DFT results

DFT (r2SCAN) predicts that Ge2Se5 [C2/m] has a conventional cell volume (14 atoms) of 371.3 Å³. DFT-PBE predicts that BaO6SrZr2 [P4/mmm] has a conventional cell volume (10 atoms) of 148.3 Å³. DFT (r2SCAN) gives PbHg2F8 [I-42m] a conventional cell volume (22 atoms) of 320.5 Å³. DFT-PBEsol gives Pb7Te8Zn [Pmmm] a conventional cell volume (16 atoms) of 514.1 Å³. optB86b-vdW predicts that TaCrN2 [P4/mmm] has a conventional cell volume of 39.46 Å³ and a number of formula units Z of 1. PET-OMat-S (machine-learned potential) predicts that Ga4In3P7 [R3m] has a conventional cell volume (hexagonal axes) of 975.8 Å³ and a number of atoms in the cell of 42. PET-MAD-S 1.6 (machine-learned potential) gives TiO2 [P3221] a conventional cell volume (Z = 3) of 177.7 Å³. PET-OMat-S (machine-learned potential) predicts that MgCd3STe3 [R3m] has a conventional cell volume (hexagonal axes) of 796.5 Å³ and a number of formula units Z of 3. DFT-PBE predicts that luzonite-type As4GaIn3 [P-43m] has a conventional cell volume of 226.7 Å³ and a number of atoms in the cell of 8. DFT-PBEsol predicts that ScMnNiPt [F-43m] has a conventional cell volume (16 atoms) of 236.4 Å³. rVV10 gives C10H6As4Te4 [Fmmm] a conventional cell volume of 1828 Å³ and a number of formula units Z of 4. vdW-DF3-opt2 gives OSeTh [P4/nmm] a conventional cell volume of 113.9 Å³ and a number of formula units Z of 2. hybrid DFT (HSE06) gives Ag2FeInO4 [C2/m] a conventional cell volume (16 atoms) of 218.4 Å³ and a volume per atom of 13.65 Å³. DFT-PBEsol predicts that IrPd2Ti [Fm-3m] has a conventional cell volume (Z = 4) of 235.9 Å³. DFT-PBEsol predicts that Cd2HfO6Si [Cm] has a conventional cell volume of 220.5 Å³ and a number of atoms in the cell of 20. DFT-PBEsol predicts that C4Mo3Ti [Cmmm] has a conventional cell volume (16 atoms) of 160.7 Å³ and a volume per atom of 10.05 Å³.